{"formula": "Pbcn MgTe2O5(110) on Pnnm FeAs2(010)", "xc": "r2SCAN+rVV10 with HSE06 band edges", "valence offset (film less substrate) [eV]": -0.43, "conduction offset (film less substrate) [eV]": 1.51}